r2SCAN meta-GGA gives tetragonal PSn₅Y₈ (I4̄) a C16 of -8.7 GPa.
r2SCAN+rVV10 and r2SCAN gives monoclinic AsGeP (C2) a C46 of -11.9 GPa.
r2SCAN+rVV10 gives hexagonal Ba₄Cl₂Ge₃S₉ (P6₃) a C11 of 46.9 GPa, a C12 of 19.6 GPa, a C13 of 17.5 GPa, a C33 of 57.7 GPa and a C44 of 10.6 GPa.
r2SCAN+rVV10 predicts that Sr5CaS6 (C2/m) has a C44 of 45.7 GPa, a C55 of 45.9 GPa, a C66 of 37.0 GPa, a C15 of -12.4 GPa, a C25 of 12.2 GPa and a C35 of -0.1 GPa.
r2SCAN+rVV10 predicts that monoclinic C₁₃H₈Cu₂N₃O₄ (Cc) has a C44 of 26.5 GPa, a C55 of 9.9 GPa, a C66 of 10.3 GPa, a C15 of 7.4 GPa, a C25 of 17.5 GPa and a C35 of 11.8 GPa.
r2SCAN meta-GGA predicts that orthorhombic AgMn₃Pd₄ (Pmmm) has a C44 of 67.1 GPa, a C55 of 94.2 GPa and a C66 of 95.2 GPa.
r2SCAN meta-GGA gives monoclinic Ba₈Ca₃ (C2/m) a C46 of -1.4 GPa.
r2SCAN+rVV10 predicts that monoclinic C₁₄H₁₈N₄O₂S₂Si (C2) has a C11 of 21.5 GPa, a C12 of 8.1 GPa, a C13 of 12.7 GPa, a C22 of 24.9 GPa, a C23 of 2.5 GPa and a C33 of 14.5 GPa.
r2SCAN+U predicts that monoclinic Mg₅NiO₆ (C2/m) has a C11 of 356 GPa, a C12 of 88.1 GPa, a C13 of 77.3 GPa, a C22 of 356 GPa, a C23 of 77.2 GPa and a C33 of 367 GPa.
r2SCAN meta-GGA gives Zn2NBr (Pna21) a C11 of 112 GPa, a C12 of 43.9 GPa, a C13 of 26.6 GPa, a C22 of 63.9 GPa, a C23 of 27.5 GPa and a C33 of 90.8 GPa.
r2SCAN+rVV10 predicts that triclinic CuH₂C₁₀O₄F₁₂ (P1̄) has a C24 of -0.5 GPa, a C25 of -0.7 GPa, a C26 of -2.3 GPa, a C34 of -1.8 GPa, a C35 of 4.2 GPa and a C36 of 1.1 GPa.
r2SCAN meta-GGA gives cubic RhSr₂ (Fm3̄m) a C11 of 81.2 GPa, a C12 of 9.7 GPa and a C44 of 4.7 GPa.
r2SCAN meta-GGA predicts that HfZrCoNi (Amm2) has a C44 of 9.5 GPa, a C55 of 67.5 GPa and a C66 of 75.1 GPa.
r2SCAN meta-GGA predicts that Pt3B (P6322) has a C11 of 286 GPa, a C12 of 240 GPa, a C13 of 229 GPa, a C33 of 273 GPa and a C44 of 54.9 GPa.
r2SCAN+rVV10 predicts that monoclinic Hg₃SSe₂ (Cc) has a C11 of 77.6 GPa, a C12 of 46.8 GPa, a C13 of 42.8 GPa, a C22 of 77.3 GPa, a C23 of 43.0 GPa and a C33 of 82.2 GPa.
r2SCAN meta-GGA predicts that hexagonal Au₂CuMg₃Y₃ (P6̄2m) has a C11 of 101 GPa, a C12 of 49.9 GPa, a C13 of 64.8 GPa, a C33 of 91.9 GPa and a C44 of 41.9 GPa.
r2SCAN meta-GGA gives orthorhombic Pd₄Sr₃Zn₄ (Immm) a C44 of 21.7 GPa, a C55 of 25.9 GPa and a C66 of 20.6 GPa.
r2SCAN meta-GGA predicts that orthorhombic Hf₂In₃Zr (Cmmm) has a C44 of 84.1 GPa, a C55 of 84.1 GPa and a C66 of 64.6 GPa.
r2SCAN meta-GGA gives monoclinic Au₄BaIn (C2/m) a C46 of -5.1 GPa.
r2SCAN+rVV10 gives monoclinic InLa₄SeTe₂ (P2/m) a C46 of 22.4 GPa.
r2SCAN meta-GGA gives orthorhombic IrMn₅ (Amm2) a C11 of 253 GPa, a C12 of 49.0 GPa, a C13 of 40.6 GPa, a C22 of 175 GPa, a C23 of 107 GPa and a C33 of 175 GPa.
r2SCAN meta-GGA gives Pt2Si (P-62m) a C11 of 254 GPa, a C12 of 242 GPa, a C13 of 186 GPa, a C33 of 245 GPa and a C44 of 93.6 GPa.
r2SCAN meta-GGA gives monoclinic Ag₂In₅Mg₄ (P2/m) a C44 of 26.3 GPa, a C55 of 19.2 GPa, a C66 of 21.2 GPa, a C15 of -4.9 GPa, a C25 of -2.4 GPa and a C35 of 0.2 GPa.
r2SCAN meta-GGA gives Ca4Ga3Si (Pmm2) a C11 of 90.3 GPa, a C12 of 25.5 GPa, a C13 of 28.7 GPa, a C22 of 62.3 GPa, a C23 of 31.1 GPa and a C33 of 77.4 GPa.